DFT results

1. WSc6O12 in R-3, No. 148, neutral vacant oxygen site (VO), 18f position, fractional coordinates 0.02, 0.18, 0.88, oxygen-rich environment: r2SCAN ΔEf without atomic relaxation 6.55 eV, net moment change 0.0 μ_B
2. ScF3 in Pm-3m, neutral F vacancy, F-rich: r2SCAN ΔEf without atomic relaxation 6.87 eV, net moment change 1 μ_B
3. In3Sr5 in I4/mcm, No. 140, neutral vacant indium site (VIn), Wyck. 8h, x/a = 0.39, y/b = 0.89, z/c = 0, In-rich chemical potentials: r2SCAN ΔEf without atomic relaxation 1.28 eV
4. PbHgSr in P6_3mc, No. 186, neutral vacant mercury site (VHg), Hg-rich growth conditions: r2SCAN ΔEf without atomic relaxation 0.89 eV